Calculated properties

| compound | symmetry | system | theory | remark | magnetic moment per atom [μ_B/atom] | experiment |
|---|---|---|---|---|---|---|
| NiRuS4 | P21/c, no. 14 | - | r²SCAN | - | 0.00 | - |
| Na2NbO4Ta | P-3m1, no. 164 | - | r²SCAN | - | 0.00 | - |
| Ce2LaRb3Te6 | C2/m, no. 12 | - | r2SCAN+rVV10 | - | 0.00 | - |
| Cu2SiY | P21/m, no. 11 | - | r²SCAN | - | 0.00 | - |
| C14H14B2CuN2O8S4 | P-1, no. 2 | - | r2SCAN+rVV10 | - | 0.02 | - |
| Ga2GeMoZn | C2/m, no. 12 | - | r²SCAN | - | 0.00 | - |
| AsGdPt | P63/mmc, no. 194 | - | r²SCAN | - | 2.36 | - |
| AuNi2Pt9 | P4/mmm, no. 123 | - | r²SCAN | - | 0.00 | - |
| BaCsF6V | Imma, no. 74 | - | r2SCAN+U | - | 0.00 | - |
| CuPdSr | Imma, no. 74 | - | r²SCAN | - | 0.00 | - |
| SbSnTe | P3m1, no. 156 | - | r2SCAN+rVV10 | - | 0.00 | - |
| Cu2Ga2SeTe3 | C2, no. 5 | - | HSE06+D3 | - | 0.00 | - |
| AsFe | I4/mmm, no. 139 | - | r2SCAN+rVV10 | - | 0.00 | - |
| Ni6RuPt5 | Pmmm | - | r²SCAN | - | 0.78 | - |
| Sn3AsTe2 | P-3m1 | - | PBEsol | - | 0.00 | - |
| IrTe3 | Im-3, no. 204 | - | r2SCAN+rVV10 | - | 0.00 | - |
| CaCu2LaO4 | I4/mmm, no. 139 | - | r²SCAN | - | 0.00 | - |
| Co4H | P-3m1, no. 164 | - | r²SCAN | - | 1.37 | - |
| FeRh4Si2 | R-3m, no. 166 | - | r²SCAN | - | 0.61 | - |
| B2BaO6Zr | R-3, no. 148 | - | r²SCAN | - | 0.00 | - |
| Nb6Se8Tl | P-3, no. 147 | - | r2SCAN+rVV10 | - | 0.00 | - |
| CaGd2Po4 | P2/m | - | r2SCAN+rVV10 | - | 0.00 | - |
| MgMnO5P | Cc, no. 9 | - | r2SCAN+U | - | 0.00 | - |
| rock-salt TaC | Fm-3m | - | LDA | - | 0.00 | - |
| MgO20V8 | Pm, no. 6 | - | r2SCAN+rVV10 | the magnetic order is undecided | 0.07 | - |
| As8Ba11Fe6O38 | C2, no. 5 | - | r²SCAN | - | 0.00 | - |
| TaMnRu2 | P4/mmm | - | r²SCAN | - | 1.00 | - |
| L12 Fe3Ge | - | - | revTPSS | - | 1.60 | saturation moment per atom 1.65 μB (cubic L1_2 (ε1), 0 K) |
| Fe3AlGe | - | (10-11) film, about 8 Å thick (on the ordered crystal's own axes) | r²SCAN | - | 1.39 | - |
| In2O4Sr | P21/c, no. 14 | - | r²SCAN | - | 0.00 | - |
| In5PdS8 | F-43m, no. 216 | - | r²SCAN | - | 0.07 | - |
| CaZrN2 | R-3m | - | HSE06 | - | 0.00 | - |